[r2SCAN+rVV10 with HSE06 band edges] orthorhombic V2MoO8(010)/TiO2(112) [I41/amd] interface: valence offset (film less substrate) = 0.572 eV, conduction offset (film less substrate) = -1.07 eV
[r2SCAN+rVV10] cubic Ge(110)/tetragonal AgInS2(110) interface (remark: not checked against measurements): valence offset (film less substrate) = 1.15 eV, conduction offset (film less substrate) = 0.72 eV
[r2SCAN+rVV10 with HSE06 band edges] rhombohedral BaTiO3(11-20)/cubic PbS(100) interface: valence offset (film less substrate) = -2.50 eV
[r2SCAN+rVV10 with HSE06 band edges] ilmenite-type CaSnO3(10-14)/tetragonal CuGaSe2(110) interface, coincidence cell 2: valence offset (film less substrate) = -2.85 eV, conduction offset (film less substrate) = 0.589 eV